Calculated properties

| compound | symmetry | system | functional | median free path (heat carriers) [nm] | median speed (heat carriers) [km/s] | median lifetime (heat carriers) [ps] |
|---|---|---|---|---|---|---|
| nickel platinum hafnium oxide NiPtHfO6 | P42nm | calculated at 300 K | r2SCAN+U | 47 | 2.5 | 17 |
| GeSi2As4 | I-42m | at 600 K | r²SCAN | 43 | 2.3 | 19 |
| Cl2HgO2Pb2 | C2/m | calculated at 300 K | r2SCAN+rVV10 | 4.9 | 1.3 | 4.1 |
| CdCl2-type Cl2Co | R-3m | calculated at 300 K | r2SCAN+U+rVV10 | 19 | 2.7 | 5.6 |
| INbO2 | Pnma | calculated at 300 K | r2SCAN+rVV10 | 25 | 2.3 | 15 |